Calculated properties

Formula  Space group  Theory  Result
In₂Ga₂Al₂SbAs₅  C2  MACE-MPA-0 (machine-learned potential)  conventional cell volume (24 atoms) 636.0 Å³
PbSnO2  P4/nmm  r2SCAN+rVV10  conventional cell volume (8 atoms) 149.0 Å³
C5H9NO3S  P1  optB88-vdW  conventional cell volume (19 atoms) 171.4 Å³; volume per atom 9.020 Å³
Rb₂CaMgSb₂  P4̄m2  GGA-PBEsol  conventional cell volume 217.7 Å³; number of formula units Z 1; volume per atom 36.28 Å³